Task: estimate the HSEsol result for α-MoO3 in Pnma.
Answer: conventional cell volume (Z = 4) 216.5 Å³

Q: What does r2SCAN give for Sm3CuSiS7 in P6_3?
A: The unit cell volume (24 atoms) is 503.3 Å³.

Task: estimate the r2SCAN result for MgCd2Zn2O5 in Cm.
Answer: volume of the unit cell (20 atoms) 269.8 Å³

Q: What does PBEsol give for Pb2ZrTiO6 in P4/mmm?
A: The cell volume is 131.7 Å³ and the number of atoms in the cell is 10.

Task: estimate the r2SCAN result for Ba4Si4O11 in P2_1.
Answer: unit-cell volume (Z = 2) 632.7 Å³ and volume per atom 16.65 Å³

Q: What does RPBE give for AlH3 in Pnnm?
A: The unit cell volume is 240.1 Å³ and the number of atoms in the cell is 24.

Q: What does PET-OMAD-S (machine-learned potential) give for ramsdellite TiO2?
A: The conventional cell volume is 135.8 Å³, the number of atoms in the cell is 12 and the volume per atom is 11.31 Å³.

Q: What does r2SCAN+D4 give for NbZnSi in Cmcm?
A: The unit cell volume is 183.6 Å³ and the number of atoms in the cell is 12.

Q: What does r2SCAN give for CuInTiS4 in Imma?
A: The volume of the unit cell (28 atoms) is 543.8 Å³.

Q: What does AM05 give for Na4AuCl3 in Pm-3m?
A: The unit cell volume is 198.4 Å³ and the number of atoms in the cell is 8.

Q: What does MACE-MPA-0 (machine-learned potential) give for MnNi5Cu6 in Immm?
A: The unit cell volume is 281.1 Å³ and the number of formula units Z is 2.

Q: What does PBEsol give for C15 Au2Pb?
A: The cell volume (24 atoms) is 502.6 Å³ and the volume per atom is 20.94 Å³.